{"compound": "P₄Ru₆Zn", "space_group": "P6̄m2", "method": "r²SCAN", "reflectance (450 nm) [%]": 47, "reflectance (550 nm) [%]": 53, "reflectance (633 nm) [%]": 55, "reflectance (650 nm) [%]": 54}
{"compound": "Au₃Cu₃Ga (0001) surface", "space_group": "P6₃/m", "system": "6.7 Å slab", "method": "GGA-PBEsol", "work function [eV]": 5.11}
{"compound": "As₂Hf", "space_group": "Pnma", "method": "r²SCAN", "plasma frequency [eV]": 1.55, "rms Fermi velocity [×10⁵ m/s]": 4.41, "resistivity times mean free path [×10⁻¹⁶ Ω m²]": 99.8, "lowest plasma frequency [eV]": 1.10, "highest plasma frequency [eV]": 1.81, "resistivity times mean free path along best axis [×10⁻¹⁶ Ω m²]": 66.2}
{"compound": "MnO₃Tl", "space_group": "Pnma", "method": "r²SCAN", "volume [Å³ per atom]": 11.3}
{"compound": "BaF₄Zn", "space_group": "Cmc2₁", "method": "HSE", "net magnetic moment [μB per atom]": 0.00}
{"compound": "tantalum nitride (101̄1) [P6̄2m]/orthorhombic lead zirconate (011)", "method": "r²SCAN+rVV10", "shortest distance across [Å]": 1.97, "interface dipole [eV]": 0.343}
{"compound": "InPt₂Se₃", "space_group": "P3̄m1", "method": "r²SCAN", "plasma frequency [eV]": 2.43, "rms Fermi velocity [×10⁵ m/s]": 4.58, "resistivity times mean free path [×10⁻¹⁶ Ω m²]": 42.7, "lowest plasma frequency [eV]": 2.25, "highest plasma frequency [eV]": 2.51, "resistivity times mean free path along best axis [×10⁻¹⁶ Ω m²]": 40.6}
{"compound": "Sr4MgIn", "space_group": "C2/c", "method": "r²SCAN", "energy above hull [meV/atom]": 87, "cohesive energy [eV/atom]": 2.05, "density [g/cm³]": 3.03}
{"compound": "AgF₅Sn", "space_group": "C2/c", "system": "n-type conduction", "method": "HSE06+SOC", "Seebeck coefficient at 300 K (doping 1e+18 per cm³) [μV/K]": -412, "Seebeck coefficient at 300 K (doping 1e+19 per cm³) [μV/K]": -221, "Seebeck coefficient at 300 K (doping 1e+20 per cm³) [μV/K]": -73}
{"compound": "ordered Ba₀.₅Sr₀.₅C₂", "space_group": "Cm", "system": "SL with (m, n) = (1, 1)", "method": "r²SCAN", "remark": "doubtful", "hole mass (harmonic mean over directions) [m_e]": 2.914}
{"compound": "As₃CdO₆Tl", "space_group": "R3", "method": "r²SCAN", "lowest optical phonon at the zone centre (negative if imaginary) [cm⁻¹]": 39.64, "mean electronic relative permittivity": 3.660, "long-wavelength refractive index (mean over directions)": 1.913, "birefringence (extraordinary less ordinary index)": 0.032}
{"compound": "BrFIRb₃", "space_group": "C2/m", "method": "r²SCAN+rVV10", "electrons per atom (filled shells, F 2p)": 5.9, "band centre from the valence band top (filled shells, F 2p) [eV]": -1.00}
{"compound": "InNbO₄", "space_group": "P2/c", "system": "+2% (001) biaxial strain, out-of-plane dimension fixed", "method": "HSE", "calculated band gap [eV]": 4.66}
{"compound": "HP3-S₂Si", "method": "PET-OMat-S (machine-learned potential)", "bulk modulus [GPa]": 24}
{"compound": "triclinic NiO₆V₂", "system": "600 K", "method": "r²SCAN+U", "lattice thermal conductivity [W/(m K)]": 3.2, "isotopically pure lattice thermal conductivity [W/(m K)]": 3.2, "lattice thermal conductivity in 100 nm grains [W/(m K)]": 2.8, "lattice thermal diffusivity [mm²/s]": 0.93, "isochoric heat capacity [MJ/(m³ K)]": 3.45, "heat capacity weighted anharmonic linewidth percent of frequency": 3.7}
{"compound": "Au₂CoSc₃", "space_group": "P4/mmm", "method": "r²SCAN", "shear modulus [GPa]": 45.7, "Young's modulus [GPa]": 120, "Poisson ratio": 0.32, "density [g/cm³]": 8.95, "hydrostatic bulk modulus [GPa]": 110, "universal anisotropy index": 0.25}
{"compound": "Ba₂LaO₆U", "space_group": "R3̄", "method": "r²SCAN+U", "electron density of states mass [m_e]": 6.2, "effective density of conduction states at 300 K [per cm³]": 3.9e+20, "distance to the next conduction band of its spin [eV]": 0.00, "hole density of states mass [m_e]": 36, "effective density of valence states at 300 K [per cm³]": 5.4e+21, "distance to the next valence band of its spin [eV]": 1.27}
{"compound": "ReTiW", "space_group": "I4mm", "method": "r²SCAN+rVV10", "calculated band gap [eV]": 0.00}
{"compound": "In3Se", "space_group": "Imma", "method": "r²SCAN+rVV10", "resistivity times mean free path along worst axis [×10⁻¹⁶ Ω m²]": 21.0}
{"compound": "As₄CdIn₄Se", "space_group": "R3m", "method": "r²SCAN+SOC", "remark": "The undoped crystal's own electrons and holes change the coefficient by 10 μV/K or more up to 10¹⁸ per cm³ at 300 K, up to 10¹⁹ at 600 K and up to 10²⁰ at 900 K, and the second set's often at heavier doping and lower temperature too. Those values, of which some even have their sign reversed, hang on the gap, and on giving electrons and holes the same relaxation time. r2SCAN usually makes a gap too narrow. HSE06 gives these bands a gap of 0.35 eV", "undoped Seebeck coefficient (a, 300 K) [μV/K]": -104, "undoped Seebeck coefficient (a, 600 K) [μV/K]": -91, "undoped Seebeck coefficient (a, 900 K) [μV/K]": -87, "undoped Seebeck coefficient (c, 600 K) [μV/K]": -148, "undoped Seebeck coefficient (c, 900 K) [μV/K]": -142}
{"compound": "rhombohedral perovskite AlBiO₃", "method": "r²SCAN+rVV10", "calculated band gap [eV]": 3.35}
{"compound": "Ba₃CrN₄", "space_group": "Pbca", "method": "r²SCAN", "calculated least direct gap [eV]": 1.66}
{"compound": "MnCrSbF6", "space_group": "C2/c", "method": "r²SCAN+U", "gap slope with pressure [meV/GPa]": -36.4, "calculated gap slope with log volume [eV]": 1.46, "calculated least direct gap slope with log volume [eV]": 1.31, "log moment slope with log volume": 0.08, "hydrostatic bulk modulus [GPa]": 40.1}
{"compound": "Al₂Ru₃W", "space_group": "P4/mmm", "system": "(100) biaxial strain, ε = -1%", "method": "r²SCAN", "density of states within about 0.2 eV of the Fermi level [states/eV per atom]": 0.468, "mean in-plane stress, positive in tension [GPa]": -3.893}